MoOBr₂Cl₂ (space group P1, triclinic) / SevenNet-0+D3(BJ) (machine-learned potential) (remark: doubtful) / cell volume: 140.6 Å³ / number of formula units Z: 1 / volume per atom: 23.43 Å³
L21 GaTaRu₂ / r²SCANh / cell volume (16 atoms): 230.9 Å³